Calculated properties

crystal; symmetry; case; functional; remark; result
ScSCl; Pmmn; sheet, 2 layers; r2SCAN+D3(BJ); -; surface electron affinity (EA) 4.6 eV
tetragonal Pt₂CuAl; P4/mmm; (221) facet; DFT-r2SCAN; -; surface energy 2.0 J/m²
trigonal Ba₃CaSb₂O₉; P-3m1; -; DFT-HSE06; -; computed bandgap energy 2.8 eV
tetragonal LaYAg₂; P4/mmm; -; DFT-r2SCAN; -; formation energy per atom -0.3 eV/atom
hexagonal K₄NaCuAs₂; P6₃/mmc; -; r2SCAN+rVV10 shifted to the HSE06 gap; -; "RI (long-wavelength limit) 2.50; ε_∞ 6.23; real part of the complex refractive index at 589 nm 3.45; Δn (long-wavelength limit) 0.565; optical birefringence at 589 nm 1.974; photon energy hν at the 1 per micron onset of direct absorption 1.61 eV"
P42/mnm TaO2(110) on P-3m1 La2O3(01-11); -; -; r2SCAN+rVV10; -; "closest atomic contact across the interface 1.91 Å; dipole potential step across the interface 1.42 eV"
SOI2; P21/m; -; rev-vdW-DF2; doubtful; orientationally averaged effective hole mass (harmonic average) 1.494 m_0
monoclinic SrY₂F₈; C2; -; DFT-r2SCAN; -; "mean Bader charge on strontium atoms 1.75 e; mean Bader charge on yttrium atoms 2.41 e; mean Bader charge on fluorine atoms -0.82 e"